Simulation summary

crystal	symmetry	theory	remark	result	measured
MnF$_{3}$	#69	r²SCAN+U	-	density 3.05 g cm⁻³; E$_{hull}$ (compound itself excluded from the hull) 136 meV atom⁻¹	MnF3 (triclinic, distorted rhombohedral, P-1): density 3.66 g/cm³ (powder, X-ray diffraction)
simple cubic Bi	-	DFT (PBEsol)	doubtful	D(E) averaged from about 0.4 eV below to about 0.4 eV above E$_{F}$ 0.608 states/eV per atom; relative total energy (R$\bar{3}$m phase taken as zero) 37.37 meV atom⁻¹	-